First-principles data

compound, space group, case, theory, remark, highest-frequency Γ mode without LO–TO splitting [cm^-1]
As2B4NP, P-4m2, -, GGA-PBEsol, without LO-TO splitting, 830
Ba2CaCrO6, Fm-3m, -, r²SCAN, without LO-TO splitting, 761
SeTeTlY, P-6m2, -, BEEF-vdW, without LO-TO splitting, 200
AlCuPtTi, F-43m, -, PET-OMat-S (machine-learned potential), without LO-TO splitting, 274
CuSnY, P63mc, in the ZrCuSn lattice, HISS, without LO-TO splitting, 253
vacancy-ordered double perovskite Br6PtRb2, -, -, r²SCAN, without LO-TO splitting, 231
AgISrTe, P4/nmm, -, PET-OMat-S (machine-learned potential), without LO-TO splitting, 121
Ba3BiCl3O3, Pnma, -, r²SCAN+rVV10, without LO-TO splitting, 616